Simulation summary

| crystal | space group | method | result |
|---|---|---|---|
| rhombohedral BaSrCl₄ | R-3m | DFT-r2SCAN | volume of the conventional unit cell (hexagonal axes) 552.9 Å³; number of formula units Z 3; volume per atom 30.72 Å³ |
| RbMgCl3 | Pm-3m | PET-OMAD-S (machine-learned potential) | volume of the conventional unit cell (5 atoms) 122.9 Å³; volume per atom 24.58 Å³ |
| monoclinic C₁₄H₁₃NO₇ | P2₁ | r²SCAN+rVV10 | volume of the conventional unit cell (Z = 2) 652.4 Å³; volume per atom 9.320 Å³ |
| orthorhombic In₅ScN₆ | Pmm2 | DFT-PBE | volume of the conventional unit cell 189.8 Å³; number of atoms in the cell 12 |
| rhombohedral Bi₃SbS₃Te₃ | R3m | SevenNet-0+D3(BJ) (machine-learned potential) | volume of the conventional unit cell (hexagonal axes, Z = 3) 851.9 Å³; volume per atom 28.40 Å³ |
| monoclinic SrScF₅ | C2/c | DFT-r2SCAN | volume of the conventional unit cell 343.0 Å³; number of formula units Z 4; volume per atom 12.25 Å³ |
| monoclinic TiF₃ | C2/c | r²SCAN+U+rVV10 | volume of the conventional unit cell 205.8 Å³; number of atoms in the cell 16 |
| Ca3InO | P63/mmc | DFT-PBEsol | volume of the conventional unit cell 232.2 Å³; number of formula units Z 2 |